DFT results

- MgNH (space group P6/m, hexagonal), native Mg interstitial: HSE06 (+1/+2) CTL above the VBM 2.13 eV, (+1/+2) CTL below the CBM 1.38 eV, (0/+1) CTL above the VBM 2.25 eV, (0/+1) CTL below the CBM 1.26 eV
- C (space group Fd3̄m, cubic), native C interstitial neighboring a substitutional N dopant: r²SCAN (0/+1) CTL above the VBM 0.24 eV, (−1/0) CTL above the VBM 3.49 eV
- a-InGaZnO₄, Ru at the In position, site-averaged: HSE06 (remark: this method failed its lab check; a learned potential made the glass) (+2/+3) CTL above the VBM 0.21 eV, (+2/+3) CTL below the CBM 2.48 eV, (+1/+2) CTL above the VBM 1.31 eV, (+1/+2) CTL below the CBM 1.38 eV, (0/+1) CTL above the VBM 2.32 eV, (0/+1) CTL below the CBM 0.37 eV
- Cu2CdSiTe2Se2 (space group Fmm2), interstitial H: r2SCAN+rVV10 with HSE06 band edges (−1/+1) CTL above the VBM 0.51 eV, (−1/+1) CTL below the CBM 0.68 eV
- amorphous Si3N4, Cl on N's site, mean over sites: r²SCAN (remark: the same calculation in HSE06 failed its lab check in oxides; a learned potential made the glass) (+1/+2) CTL above the VBM 1.35 eV, (0/+1) CTL above the VBM 0.46 eV, (−1/0) CTL above the VBM 1.85 eV, (0/+2) CTL above the VBM 0.90 eV
- Pb₂(BO₃)Br (space group P321, trigonal), F at the O position: r2SCAN with HSE06 band edges (remark: further charges may be stable) (−1/+1) CTL above the VBM 3.36 eV, (−1/+1) CTL below the CBM 0.92 eV
- orthorhombic Sr₂Si (space group Pnma, orthorhombic), Na at the Sr position, 4c (0.15, 0.25, 0.58): r2SCAN with HSE06 band edges (−1/0) CTL above the VBM 0.01 eV, (−1/0) CTL below the CBM 0.81 eV
- AgScSe₂ (space group P3̄m1, trigonal), H in an interstitial position: r2SCAN with HSE06 band edges (−1/+1) CTL above the VBM 0.74 eV, (−1/+1) CTL below the CBM 0.77 eV
- Ga₃AlN₄ (space group Pm, monoclinic), H in an interstitial position: DD-RSH-CAM (−1/+1) CTL above the VBM 3.40 eV, (−1/+1) CTL below the CBM 0.86 eV
- double perovskite NaCa₂IO₆, H in an interstitial position: DD-RSH-CAM (−1/+1) CTL above the VBM 5.07 eV, (−1/+1) CTL below the CBM 2.02 eV
- Ag₂HgSnTe₂S₂ (space group C2, monoclinic), F at the Te position: HSE06 (0/+1) CTL above the VBM 0.65 eV, (0/+1) CTL below the CBM 0.00 eV
- PdGeS₃ (space group C2/m, monoclinic), missing S atom, atomic position 4i: 0.42, 0, 0.71: HSE06 (−1/0) CTL above the VBM 1.79 eV, (−1/0) CTL below the CBM 0.44 eV, (−2/−1) CTL above the VBM 2.17 eV, (−2/−1) CTL below the CBM 0.05 eV